Simulation summary

crystal, symmetry, theory, total spin moment [μB/formula unit]
monoclinic Li2ZrO3, C2/c, r2SCAN, 0.00
Li2FeI4, P-42m, r2SCAN, 0.00